Simulation summary

Task: estimate the r²SCAN result for CaIrAl6 (P4/mmm, #123).
Answer: D(EF) 0.33 per eV per atom